DFT results

YGe2 (space group No. 65); r²SCAN; unit cell volume (Z = 8): 512.4 Å³
CaEu2ReO6 (space group No. 14); r²SCAN; unit cell volume (20 atoms): 268.0 Å³
BaMg3Te4 (space group No. 194); optB88-vdW; unit cell volume (16 atoms): 496.2 Å³
B20 CoGe (space group P213); r²SCAN; unit cell volume: 96.14 Å³; number of atoms in the cell: 8
MgCdSSe (space group No. 156); r²SCAN; unit cell volume: 102.9 Å³; number of formula units Z: 1
tantalum pentoxide (space group No. 139); PET-OMAD-S (machine-learned potential); unit cell volume: 263.5 Å³; number of formula units Z: 2
MoPdNi2Ge2 (space group No. 99); r²SCAN; unit cell volume: 81.35 Å³; number of atoms in the cell: 6; volume per atom: 13.56 Å³
LaIr3Ni2 (space group No. 191); r2SCAN+rVV10; unit cell volume: 96.83 Å³; number of atoms in the cell: 6
MnCuGa (space group P63/mmc); r²SCAN; unit cell volume: 81.50 Å³; number of atoms in the cell: 6; volume per atom: 13.58 Å³
PdPt2Bi2 (space group R-3m); HSE; unit cell volume (hexagonal axes): 317.7 Å³; number of atoms in the cell: 15
RbKPb2Sb2 (space group Cm); HSE; unit cell volume (12 atoms): 477.1 Å³
Li2IrOsO6 (space group No. 148); SevenNet-0 (machine-learned potential); unit cell volume (hexagonal axes, Z = 3): 303.8 Å³; volume per atom: 10.13 Å³